We ran PBEsol+DMFT on A15 Mo3Sn [No. 223] and found that its largest lasting moment of a d shell in the paramagnet is 0.124 μB, its largest instantaneous moment of a d shell is 1.768 μB and its mass enhancement of the quasiparticles is 1.121.
When amorphous Ge20S53.6Se26.4 is calculated with DFT-HSE06 (remark: a learned potential made the glass), the calculated gap without tail states is 2.880 eV.
When triclinic C16H12ClFO3S [No. 2] is calculated with r2SCAN with spin–orbit coupling, the valence spin splitting is 0.00 meV, the valence spin splitting coefficient α is 0.00 eV Å, the conduction spin splitting is 0.00 meV and the conduction spin splitting coefficient α is 0.00 eV Å.
We ran r2SCAN+rVV10 on triclinic C20H14CuN10O14S4 [No. 2] and found that its calculated least direct gap is 1.71 eV.
We ran r2SCAN+rVV10 on MgHg2CdTe4 [I-42m] and found that its electrons per atom (filled shells, Hg 5d) is 10, its band centre from the valence band top (filled shells, Hg 5d) is -6.67 eV, its electrons per atom (filled shells, Cd 4d) is 10, its band centre from the valence band top (filled shells, Cd 4d) is -8.36 eV, its electrons per atom (filled shells, Te 5s) is 1.9 and its band centre from the valence band top (filled shells, Te 5s) is -10.93 eV.
We ran DFT-PBEsol on ε-FeSi-type nickel monosilicide (+1.2% [111] uniaxial strain) and found that its lowest optical phonon at the zone centre (negative if imaginary) is 114.8 cm⁻¹.
When InBr2I [P63/mmc] is calculated with DFT-HSE06 (remark: doubtful: two programs disagree under PBEsol), the lattice constant a is 5.280 Å and the lattice constant c is 16.63 Å.
When orthorhombic magnesium fluoride (MgF2) [No. 60] (300 K) is calculated with DFT-r2SCAN, the frequency below which heat is carried (50%) is 123 cm-1 and the frequency below which heat is carried (90%) is 315 cm-1.
We ran DFT-r2SCAN on triclinic MgSe2O7 [No. 2] and found that its mean on site force constant (Mg) is 152 N/m, its mean on site force constant (Se) is 953 N/m and its mean on site force constant (O) is 289 N/m.
We ran DFT-r2SCAN on tetragonal TaVPt6 [No. 123] and found that its reflectance (450 nm) is 60 %, its reflectance (550 nm) is 57 %, its reflectance (633 nm) is 58 % and its reflectance (650 nm) is 57 %.
When monoclinic WO(Se2O5)(SeO3) [No. 9] is calculated with r2SCAN+rVV10 shifted to the HSE06 gap, the refractive index at long wavelengths is 2.07, the electronic permittivity is 4.27, the refractive index at 589 nm is 2.14, the birefringence at long wavelengths is 0.143, the birefringence at 589 nm is 0.172 and the Abbe number is 20.
When tetragonal Pd2PtZn [No. 123] is calculated with DFT-r2SCAN, the plasma frequency is 6.25 eV, the rms Fermi velocity is 6.90 ×10⁵ m/s, the resistivity times mean free path is 9.41 ×10⁻¹⁶ Ω m², the lowest plasma frequency is 5.04 eV, the highest plasma frequency is 6.77 eV and the resistivity times mean free path along best axis is 8.13 ×10⁻¹⁶ Ω m².